Computed values

## BaCuAs2O7 (P2_1/c)
r2SCAN and HSE06 results
electronic contribution to the dielectric constant: 3.08
ε_ionic: 4.58
refractive index: 1.76
linear birefringence: 0.073
below-gap reflectance: 0.075
electronic polarizability αe: 15.7 Å³ per formula unit

## orthorhombic zinc germanium nitride
r2SCAN meta-GGA results
electronic contribution to the dielectric constant: 5.52
ε_ionic: 4.51
refractive index: 2.35
linear birefringence: 0.031
below-gap reflectance: 0.162
electronic polarizability αe: 6.51 Å³ per formula unit
observed: ZnGeN2 (Pna21): refractive index 2.46 (film, at 632.8 nm, along c, ellipsometry)

## Ti5O9 (P1)
r2SCAN+U and HSE06 results
electronic contribution to the dielectric constant: 6.53
ε_ionic: 31.2
refractive index: 2.56
linear birefringence: 0.315
below-gap reflectance: 0.191
electronic polarizability αe: 23.2 Å³ per formula unit